First-principles data

| crystal | symmetry | method | result |
|---|---|---|---|
| orthorhombic VCr5Ir6 | Immm | r2SCAN meta-GGA | shear modulus 135 GPa; modulus of elasticity 340 GPa; Poisson coefficient 0.26; mass density 14.9 g cm⁻³; bulk modulus B 239 GPa; universal elastic anisotropy (AU) 0.86 |
| tetragonal Na2FeAlO4 | P41 | r2SCAN+U | shear modulus 31 GPa; modulus of elasticity 81 GPa |
| CeY3S6 | P21/m | r2SCAN meta-GGA | shear modulus 33.5 GPa; modulus of elasticity 87.4 GPa; Poisson coefficient 0.30; mass density 4.16 g cm⁻³; bulk modulus B 73.8 GPa; universal elastic anisotropy (AU) 0.39 |
| V7Ir | I4/mmm | r2SCAN meta-GGA | shear modulus 71.4 GPa; modulus of elasticity 194 GPa; Poisson coefficient 0.36; mass density 8.63 g cm⁻³; bulk modulus B 225 GPa; universal elastic anisotropy (AU) 0.54 |
| monoclinic BaAs2 | Pc | r2SCAN+rVV10 | shear modulus 21.0 GPa; modulus of elasticity 53.1 GPa; Poisson coefficient 0.27; mass density 5.40 g cm⁻³; bulk modulus B 37.9 GPa; universal elastic anisotropy (AU) 0.16 |
| triclinic CuAl2Se3S | P1 | r2SCAN meta-GGA | shear modulus 16.6 GPa; modulus of elasticity 43.9 GPa; Poisson coefficient 0.32; mass density 3.99 g cm⁻³; bulk modulus B 39.6 GPa; universal elastic anisotropy (AU) 1.6 |
| monoclinic CuScS2 | P2/m | r2SCAN meta-GGA | shear modulus 42.6 GPa; modulus of elasticity 109 GPa; Poisson coefficient 0.27; mass density 3.95 g cm⁻³; bulk modulus B 78.7 GPa; universal elastic anisotropy (AU) 0.48 |
| monoclinic La4Pt5Au2 | P2/m | r2SCAN meta-GGA | shear modulus 25.2 GPa; modulus of elasticity 69.4 GPa; Poisson coefficient 0.38; mass density 12.4 g cm⁻³; bulk modulus B 89.0 GPa; universal elastic anisotropy (AU) 0.85 |